Calculated properties

## barium manganese oxide Ba3Mn2O5 (Immm, no. 71)
DFT-PBEsol results
volume of the unit cell (20 atoms): 320.8 Å³
volume per atom: 16.04 Å³

## Ca3BiTe (Cmce)
r²SCAN+rVV10 results
unit cell volume (Z = 8): 1303 Å³

## rhenium manganese aluminum oxide ReMn2AlO6 (R3, no. 146)
PBE+U results
volume of the conventional unit cell (hexagonal axes, Z = 3): 319.8 Å³
volume per atom: 10.66 Å³

## Pd3Au3Sn2 intermetallic (Pmm2, no. 25)
PET-OMat-S (machine-learned potential) results
volume of the conventional unit cell (8 atoms): 142.9 Å³

## TbAl4 intermetallic (Imma, no. 74)
DFT-r2SCAN results
volume of the conventional unit cell (Z = 4): 376.4 Å³
volume per atom: 18.82 Å³

## Cd1 Ga4 S1 Sb4 (Cm, no. 8)
DFT-r2SCAN results
unit cell volume: 564.2 Å³
number of formula units Z: 2
volume per atom: 28.21 Å³

## niobium phosphide NbP (Fm-3m, no. 225)
DFT-PBEsol results
unit-cell volume (Z = 4): 126.5 Å³

## 1T-PtTe2
PET-OMat-S (machine-learned potential) results
unit cell volume: 78.19 Å³
number of formula units Z: 1
volume per atom: 26.06 Å³

## AgCu intermetallic (R-3m, no. 166)
DFT-r2SCAN results
unit-cell volume (hexagonal axes): 87.48 Å³
number of formula units Z: 3

## BaZrPt intermetallic (P4/nmm, no. 129)
r²SCAN+SOC results
unit cell volume (Z = 2): 172.3 Å³

## S3 Te2 Zn5 (C2, no. 5)
PET-OMAD-S (machine-learned potential) results
volume of the unit cell: 447.0 Å³
number of atoms in the cell: 20
volume per atom: 22.35 Å³

## Sn2PbGeSe2Te2 (Pm)
DFT (LDA) results
cell volume (Z = 1): 221.2 Å³

## lithium aluminum oxide LiAlO2 (P63/mmc, no. 194)
DFT-HSE06 results
unit-cell volume (Z = 2): 77.34 Å³

## B1 C1 Mn1 (P-6m2, no. 187)
DFT (LDA) results
cell volume V: 22.83 Å³
number of atoms in the cell: 3

## cesium aluminum telluride CsAlTe2 (C2/c, no. 15)
DFT-PBEsol results
volume of the conventional unit cell (Z = 4): 631.7 Å³
volume per atom: 39.48 Å³

## In6 N2 O3 (C2/m, no. 12)
DFT-HSE06 results
unit cell volume (22 atoms): 332.4 Å³